DFT results

According to GGA-PBEsol, NaEuTi2O6 (space group P1) has a f → unoccupied band transition energy within Hubbard-I of 8.0 eV. According to GGA-PBEsol, Eu2Hf2O5S2 (space group I4/mmm) has a f → unoccupied band transition energy within Hubbard-I of 8.6 eV. At the GGA-PBEsol level, Li3EuMoN4 (space group I222) shows a f → unoccupied band transition energy within Hubbard-I of 7.6 eV. According to GGA-PBEsol, rock-salt EuO has a f → unoccupied band transition energy within Hubbard-I of 0.9 eV. At the GGA-PBEsol level, CeNi5As3 (space group Cmcm) shows a f → unoccupied band transition energy within Hubbard-I of 2.0 eV. At the GGA-PBEsol level, LaEuO2Se (space group Cmcm) shows a f → unoccupied band transition energy within Hubbard-I of 8.0 eV. At the GGA-PBEsol level, CaSm3Be (space group Pm-3m) shows a f → unoccupied band transition energy within Hubbard-I of 5.4 eV. At the GGA-PBEsol level, EuTaO4 (space group I41/a) shows a f → unoccupied band transition energy within Hubbard-I of 8.5 eV.